According to r2SCAN + spin-orbit coupling, electrons in CaCu2S2 (P-3m1) has a max. power factor/τ (T = 300 K) of 14 ×10¹⁰ W/(m K² s), a max. power factor/τ (T = 600 K) of 49 ×10¹⁰ W/(m K² s) and a max. power factor/τ (T = 900 K) of 81 ×10¹⁰ W/(m K² s).

According to r2SCAN + spin-orbit coupling, electrons in tristrontium dibismuthide (R-3) (remark: The undoped crystal's own electrons and holes change the coefficient by 10 μV/K or more up to 10¹⁸ per cm³ at 300 K, up to 10¹⁹ at 600 K and up to 10²⁰ at 900 K, and the second set's often at heavier doping and lower temperature too. Those values, of which some even have their sign reversed, hang on the gap, and on giving electrons and holes the same relaxation time. r2SCAN usually makes a gap too narrow. HSE06 gives these bands a gap of 0.25 eV) has a (PF/τ)_max (300 K, abs(S) ≥ 100 μV/K) of 2.2 ×10¹⁰ W/(m K² s).

According to r2SCAN + spin-orbit coupling, electrons in pyrochlore lutetium titanate (Fd-3m) has a max. power factor/τ (T = 300 K) of 8.1 ×10¹⁰ W/(m K² s), a max. power factor/τ (T = 600 K) of 23 ×10¹⁰ W/(m K² s) and a max. power factor/τ (T = 900 K) of 32 ×10¹⁰ W/(m K² s).

According to r2SCAN + spin-orbit coupling, holes in YCuOSe (P4/nmm) has a max. power factor/τ (T = 300 K) of 12 ×10¹⁰ W/(m K² s), a max. power factor/τ (T = 600 K) of 28 ×10¹⁰ W/(m K² s) and a max. power factor/τ (T = 900 K) of 41 ×10¹⁰ W/(m K² s).

At the r2SCAN + spin-orbit coupling level, electrons in KZn4P3 (R-3m) (remark: The undoped crystal's own electrons and holes change the coefficient by 10 μV/K or more up to 10¹⁸ per cm³ at 600 K and up to 10¹⁹ at 900 K, and the second set's often at heavier doping and lower temperature too. Those values hang on the gap, and on giving electrons and holes the same relaxation time. r2SCAN usually makes a gap too narrow. HSE06 gives these bands a gap of 1.17 eV) shows a max. power factor/τ (T = 300 K) of 34 ×10¹⁰ W/(m K² s), a max. power factor/τ (T = 600 K) of 65 ×10¹⁰ W/(m K² s) and a max. power factor/τ (T = 900 K) of 91 ×10¹⁰ W/(m K² s).

At the r2SCAN + spin-orbit coupling level, holes in TaMnCoAl (F-43m) (remark: The undoped crystal's own electrons and holes change the coefficient by 10 μV/K or more up to 10¹⁹ per cm³ at 600 K and up to 10²⁰ at 900 K, and the second set's often at heavier doping and lower temperature too. Those values hang on the gap, and on giving electrons and holes the same relaxation time. HSE06 gives these bands a gap of 1.33 eV) shows a max. power factor/τ (T = 300 K) of 17 ×10¹⁰ W/(m K² s), a max. power factor/τ (T = 600 K) of 51 ×10¹⁰ W/(m K² s) and a max. power factor/τ (T = 900 K) of 80 ×10¹⁰ W/(m K² s).

At the HSE06 + spin-orbit coupling level, holes in K3Ag3As2 (R-3m) shows a (PF/τ)_max (300 K, abs(S) ≥ 100 μV/K) of 5.5 ×10¹⁰ W/(m K² s).

According to r2SCAN + spin-orbit coupling, electrons in KLiBeF4 (P63) has a max. power factor/τ (T = 300 K) of 3.4 ×10¹⁰ W/(m K² s) and a max. power factor/τ (T = 600 K) of 9.6 ×10¹⁰ W/(m K² s).

According to r2SCAN + spin-orbit coupling, electrons in Ruddlesden–Popper Cs2SnI2Cl2 has a (PF/τ)_max (600 K, abs(S) ≥ 100 μV/K) of 11 ×10¹⁰ W/(m K² s) and a (PF/τ)_max (900 K, abs(S) ≥ 100 μV/K) of 32 ×10¹⁰ W/(m K² s).

At the r2SCAN + spin-orbit coupling level, holes in KC3O4N3 (C2/m) (remark: The undoped crystal's own electrons and holes change the coefficient by 10 μV/K or more up to 10¹⁸ per cm³ at 900 K, and the second set's often at heavier doping and lower temperature too. Those values hang on the gap, and on giving electrons and holes the same relaxation time. r2SCAN usually makes a gap too narrow. HSE06 gives these bands a gap of 1.61 eV) shows a max. power factor/τ (T = 300 K) of 4.6 ×10¹⁰ W/(m K² s), a max. power factor/τ (T = 600 K) of 11 ×10¹⁰ W/(m K² s) and a max. power factor/τ (T = 900 K) of 15 ×10¹⁰ W/(m K² s).

According to r2SCAN + spin-orbit coupling, electrons in InSbS (C2/m) has a (PF/τ)_max (300 K, abs(S) ≥ 100 μV/K) of 3.7 ×10¹⁰ W/(m K² s) and a (PF/τ)_max (600 K, abs(S) ≥ 100 μV/K) of 14 ×10¹⁰ W/(m K² s).

At the HSE06 + spin-orbit coupling level, holes in CdZnTe2 (Cm) shows a max. power factor/τ (T = 300 K) of 5.6 ×10¹⁰ W/(m K² s), a max. power factor/τ (T = 600 K) of 16 ×10¹⁰ W/(m K² s) and a max. power factor/τ (T = 900 K) of 30 ×10¹⁰ W/(m K² s).